DFT results

With r²SCAN, we obtain for Li2PbSnS4 [I-42m] a total magnetic moment per atom of 0.00 μ_B/atom. Calculations on AsIrSe [P2_13] with r²SCAN yield a total magnetic moment per atom of 0.00 μ_B/atom. With r2SCAN+rVV10, we obtain for KMn2SbSe [C2/m] a total magnetic moment per atom of 0.00 μ_B/atom. With HSE06+D3, we obtain for Bi3Cl2NaO4 [Amm2] a total magnetic moment per atom of 0.00 μ_B/atom. Calculations on CoLuSi [P6_3mc] with r²SCAN yield a total magnetic moment per atom of 0.00 μ_B/atom. Calculations on HfMnPt2 [Fm-3m] with r²SCAN yield a total magnetic moment per atom of 1.17 μ_B/atom. Calculations on F2La3O4Rb [P-3m1] with HSE06 yield a total magnetic moment per atom of 0.00 μ_B/atom. With PBE, we obtain for FLuS [P6_3/mmc] a total magnetic moment per atom of 0.00 μ_B/atom. With r²SCAN, we obtain for Li2Ag2Al [R-3m] a total magnetic moment per atom of 0.00 μ_B/atom. Calculations on As2Li3PY2 [R3m] with r2SCAN+rVV10 yield a total magnetic moment per atom of 0.00 μ_B/atom. With r²SCAN, we obtain for IrRh [P4/mmm] a total magnetic moment per atom of 0.00 μ_B/atom. Calculations on As2CuPa [P4/nmm] with r²SCAN yield a total magnetic moment per atom of 0.00 μ_B/atom.